DFT results

Sr2Bi2O2Se3 in C2/m, p-type conduction | r²SCAN + spin-orbit coupling (remark: The undoped crystal's own electrons and holes change the coefficient by 10 μV/K or more up to 10¹⁸ per cm³ at 900 K, and the second set's often at heavier doping and lower temperature too. Those values hang on the gap, and on giving electrons and holes the same relaxation time. r2SCAN usually makes a gap too narrow. HSE06 gives these bands a gap of 1.24 eV) | maximum power factor divided by relaxation time at 300 K 8.6 ×10¹⁰ W/(m K² s) | maximum power factor divided by relaxation time at 600 K 26 ×10¹⁰ W/(m K² s) | maximum power factor divided by relaxation time at 900 K 44 ×10¹⁰ W/(m K² s)
MgGaAlS4 in I-4, negative charge carriers (e⁻) | HSE06 + spin-orbit coupling | maximum power factor per unit relaxation time (PF/τ) for Seebeck magnitudes ≥ 100 μV/K at 300 K 2.2 ×10¹⁰ W/(m K² s) | maximum power factor per unit relaxation time (PF/τ) for Seebeck magnitudes ≥ 100 μV/K at 600 K 30 ×10¹⁰ W/(m K² s)
Zr2IrCo in Cmcm | DFT-PBEsol | θD from the mean sound velocity 300.4 K
CuGa2AsSe2 in Cmc2_1 | DFT-r2SCAN | E_hull 99 meV/atom | cohesive energy (E_coh) 3.35 eV per atom | ρ 5.36 g/cm^3
Fe5Ni in P4/mmm, under uniaxial strain of -3% in the [001] direction | DFT-r2SCAN (remark: not the ground state) | net spin moment 2.43 μB per atom
Na2Ca3Si6O16 in P-1, N on O's site, site 2i at 0.28 0.02 0.54 | r²SCAN with HSE06 band edges | zero-phonon energy for electron capture at a centre of charge 0 3.66 eV | lattice relaxation energy for electron capture by the 0 charge state 1.38 eV | ⟨ħω⟩ (e⁻ capture, initial q = 0) 93 meV | lower-bound estimate of the Huang–Rhys parameter S for electron trapping in charge state 0 14.7 | free-to-bound emission peak (radiative electron capture, initial q = 0) 2.28 eV
PbMg4GeV2O12 in I2_12_12_1, temperature: 300 | Boltzmann equation in the hybrid HSE06 | average lattice thermal conductivity at 300 K from the Boltzmann transport equation (HSE06) 2.05 W m-1 K-1 | lattice contribution to the thermal conductivity at 300 K, minimized over direction (Boltzmann equation, HSE06 hybrid functional) 1.65 W m-1 K-1 | HSE06 Boltzmann-transport lattice thermal conductivity anisotropy (highest/lowest direction) at 300 K 1.44 | mean phonon Γ/ω (HSE06, 300 K) 3.7 % | ratio of coherences' conductivity κC to total lattice thermal conductivity at 300 K (Boltzmann equation, HSE06) 36.73 %
SrGe3S4 in Pm | DFT-r2SCAN | n-type DOS effective mass 0.57 m0 | 300 K effective density of conduction-band states NC 1.1e+19 cm^-3 | energy of the next conduction band above the lowest one 0.60 eV | hole eff. mass 1.1 m0 | density of states effective mass of holes 1.8 m0 | Nv at 300 K 6.2e+19 cm^-3
C16H30CrO4P2 in P-1 | r²SCAN+rVV10 | C11 18.3 GPa | C12 5.7 GPa | C13 10.1 GPa | C22 14.5 GPa | C23 9.6 GPa | C33 24.5 GPa
PtSn/AlGaN2(0001) metal-semiconductor junction | DFT-r2SCAN | interface energy per unit area 1.76 J/m²
F-43m GaP(110) on Fdd2 Au2O3(010) | r²SCAN+rVV10 | work of interfacial separation 3.02 J/m² | shortest interfacial contact distance 1.91 angstrom | interface dipole barrier -0.620 eV
Ga2Sn3 in R-3c | DFT-r2SCAN | imaginary dielectric function ε2 (interband only) at 3 eV 10 | imaginary dielectric function ε2 (interband only) at 5 eV 2.5
Ir2CrGa in I4/mmm | DFT-r2SCAN | bulk modulus 253 GPa
Mg3PdGa in Pm | DFT-r2SCAN | L* value 89 | color coordinate a* -1 | b* value 1 | CIELAB chroma C* 1
glassy 85HfO2–15WO3 (mol%) | r²SCAN with HSE06's shift (remark: a learned potential made the glass) | calculated E_Tauc 4.157 eV | index of refraction at 633 nm 2.090
cobalt(III) oxide in Pbca, temp. 300 K | r²SCAN+U | phononic part of the thermal conductivity for heat flow along the crystallographic a axis 71 W m-1 K-1 | phonon thermal conductivity along b 63 W m-1 K-1 | phonon thermal conductivity parallel to c 49 W m-1 K-1
Hf2AuZn6 in P-3m1 | DFT-r2SCAN | imaginary dielectric function ε2 (interband only) at 0.5 eV 81 | imaginary dielectric function ε2 (interband only) at 0.75 eV 62 | imaginary dielectric function ε2 (interband only) at 1 eV 37 | imaginary dielectric function ε2 (interband only) at 1.25 eV 32 | imaginary dielectric function ε2 (interband only) at 1.5 eV 24 | imaginary dielectric function ε2 (interband only) at 2 eV 17
Cs2TaSeBr5 in I4mm | r²SCAN+rVV10 shifted to the HSE06 gap | n∞ 2.06 | optical dielectric constant 4.24 | index of refraction at 589 nm 2.18 | optical birefringence (λ → ∞) 0.162 | birefringence at a wavelength of 589 nm 0.234 | direct absorption onset at α = 1 μm⁻¹ 3.14 eV
MoFe4Pt in F-43m | DFT-r2SCAN | L* value 81 | color coordinate a* 0.00 | b* value 0.00 | CIELAB chroma C* 0.00
Sr2Cu2ZrS5 in C2/m | r²SCAN + spin-orbit coupling (remark: The undoped crystal's own electrons and holes change the coefficient by 10 μV/K or more up to 10¹⁸ per cm³ at 300 K, up to 10¹⁹ at 600 K and up to 10²⁰ at 900 K, and the second set's often at heavier doping and lower temperature too. Those values, of which some even have their sign reversed, hang on the gap, and on giving electrons and holes the same relaxation time. r2SCAN usually makes a gap too narrow. HSE06 gives these bands a gap of 0.91 eV) | undoped thermopower at 300 K with ∇T along the direction of best electrical conduction -130 μV K⁻¹ | undoped thermopower at 600 K with ∇T along the direction of best electrical conduction -159 μV K⁻¹ | undoped thermopower at 900 K with ∇T along the direction of best electrical conduction -153 μV K⁻¹ | S (undoped, second-best conducting axis, 300 K) -247 μV K⁻¹ | S (undoped, second-best conducting axis, 600 K) 4 μV K⁻¹ | S (undoped, second-best conducting axis, 900 K) 123 μV K⁻¹
Rb3Na2AuSb2 in R-3m, Si substituting for Sb, 1 in 8 | mBEEF | calculated widest DOS gap near the Fermi level EF 0.880 eV | calculated occupied-unoccupied gap 0.000 eV
ScHfMn4 in F-43m | DFT-r2SCAN | g(EF) 0.63 per eV per atom
AgAu3 in Cmmm | DFT-r2SCAN | formation energy from the elements -0.05 eV per atom
CaPb3 in Pm-3m | DFT-r2SCAN | ρ 9.26 g/cm^3 | energy relative to the most stable decomposition products -49 meV/atom | cohesive energy (E_coh) 3.04 eV per atom | electronic density of states at the Fermi level N(EF) 0.26 per eV per atom